Crystal & Symmetry & Case & Method & Remark & ΔH$_f$ [eV/atom] & experimental value \\
\hline
MgCd7Ga8P8S8 & P1, triclinic & - & r2SCANh & - & -0.70 & - \\
ordered In$_{0.625}$Al$_{0.375}$P$_{0.125}$Sb$_{0.875}$ & Pmm2, No. 25 & - & r2SCAN+rVV10 & doubtful: it includes the strain energy of another functional's geometry & -0.21 & - \\
ordered SnS$_{0.25}$Se$_{0.5}$Te$_{0.25}$ & P4/mmm, No. 123 & - & DFT (PBEsol) & - & -0.38 & - \\
ordered Ge$_{0.5}$Sn$_{0.5}$VC & P3m1, No. 156 & - & PET-OMat-S (machine-learned potential) & - & 0.66 & - \\
Sc2TiSi & P4/nmm & - & DFT (r2SCAN) & - & -0.50 & - \\
FeO$_6$RhSb & P$\bar{3}$1c, No. 163 & - & r2SCAN+U & - & -1.36 & - \\
Hf$_2$S$_3$Se$_3$Ti & P1, No. 1 & - & HSE06+D3(BJ) & - & -1.60 & - \\
RbAuI3 & C2/m & - & BEEF-vdW & - & -0.71 & - \\
Ba-Ni-Ir compound Ba$_2$Ni$_3$Ir$_5$ & Pmc2$_1$, No. 26 & - & DFT (r2SCAN) & - & -0.14 & - \\
La-Rh-Al compound La$_2$Rh$_2$Al & Cmce, No. 64 & - & DFT (r2SCAN) & - & -0.83 & - \\
MgO$_4$SiZn & Pnma, No. 62 & - & DFT (r2SCAN) & - & -2.64 & - \\
Ge$_4$MgSe$_5$ & R$\bar{3}$m, No. 166 & - & r2SCAN+rVV10 & - & -0.40 & - \\
La-Ir-Pd compound La$_2$IrPd & Amm2, No. 38 & - & DFT (r2SCAN) & - & -0.83 & - \\
KEuGeS4 & P21 & - & DFT (PBE) & - & -1.12 & - \\
Hf-Ag compound Hf$_2$Ag & Cmmm, No. 65 & - & DFT (r2SCAN) & - & 0.16 & - \\
titanium nickel germanide (TiNi$_5$Ge) & I4mm, No. 107 & - & DFT (r2SCAN) & - & -0.36 & - \\
Cu2TlBSe4 & I-4, tetragonal & - & DFT-LDA & - & -0.12 & - \\
ordered Hf$_{0.5}$Zr$_{0.5}$Te$_{0.5}$Se$_{0.5}$ & Pm, No. 6 & 1 + 1 superlattice & vdW-DF-cx & doubtful: it includes the strain energy of another functional's geometry & -0.97 & - \\
AsNbTe & Immm, No. 71 & - & r2SCAN+rVV10 & - & -0.54 & - \\
monoclinic Ga$_2$S$_3$ & - & - & DFT (PBE) & - & -0.67 & formation enthalpy -516.3 kJ/mol (298 K) \\
Se$_2$TeY$_2$ & Immm, No. 71 & - & r2SCAN+rVV10 & - & -2.01 & - \\
hafnium gallium silicide (Hf$_4$Ga$_3$Si$_5$) & Cm, No. 8 & - & hybrid DFT (HSE06) & - & -0.54 & - \\
La5Cu2Zn & I4/mcm & - & DFT (r2SCAN) & - & -0.14 & - \\
barium gold phosphide (BaAuP) & P6$_3$/mmc, No. 194 & - & hybrid DFT (HSE06) & - & -0.98 & - \\
Ca-Y-Pd compound CaY$_3$Pd$_{12}$ & P4/mmm, No. 123 & - & DFT (r2SCAN) & - & -0.79 & - \\
Co-Al compound Co$_2$Al$_3$ & P$\bar{3}$m1, No. 164 & - & RPA@PBEsol & doubtful: it includes the strain energy of another functional's geometry & -0.35 & - \\
ordered Nb$_3$Te$_{0.5}$S$_{0.5}$ & Pm$\bar{3}$, No. 200 & 1 + 1 superlattice & AM05 & - & -0.18 & - \\
V-Mo-Cu compound V$_2$MoCu & P4/nmm, No. 129 & - & MACE-MPA-0 (machine-learned potential) & - & -0.01 & - \\
radium iron americium oxide (RaFe$_2$AmO$_5$) & P4/nmm, No. 129 & - & r2SCAN+U & - & -2.40 & - \\
rubidium silver actinium bromide (Rb$_2$AgAcBr$_6$) & P2$_1$/c, No. 14 & - & r2SCAN+rVV10 & - & -1.80 & - \\
Ta-W-Cu-Al compound Ta$_3$WCu$_4$Al$_4$ & Cm, No. 8 & - & hybrid DFT (HSE06) & - & -0.23 & - \\
potassium yttrium titanium oxide (KYTi$_2$O$_6$) & C2/c, No. 15 & - & DFT (r2SCAN) & - & -3.30 & - \\